First-principles data

compound & symmetry & method & remark & result \\
\hline
RbPbTbBr6 & P-31c & r2SCAN+rVV10 shifted to the HSE06 gap & 4f levels left out & threshold energy for direct absorption of 1 per micrometer 5.07 eV; computed onset–gap separation (E$_{onset}$ − E$_{gap}$) 0.04 eV; threshold energy for direct absorption of 10 per micrometer 5.07 eV; direct absorption coefficient at 589 nm 0.00 per μm; ideal solar cell efficiency η (thickness L = 0.5 μm, direct absorption) 0.0 % \\
TaW3 & Cmmm & r²SCAN & - & reflectance at 450 nm 53 %; reflectance at 550 nm 55 %; reflectance at 633 nm 59 %; reflectance at 650 nm 60 % \\